DFT results

Task: estimate the r2SCAN+rVV10 result for anti-Th3P4-type Tb4Bi3.
Answer: 5d-projected electron count per Tb site in the occupied bands 2.2, Tb 5d-band center vs. E_F (occupied states) -2.32 eV, 6s-projected electron count per Bi site in the occupied bands 1.6, Bi 6s-band center vs. E_F (occupied states) -11.47 eV, 6p-projected electron count per Bi site in the occupied bands 3.7 and Bi 6p-band center vs. E_F (occupied states) -3.05 eV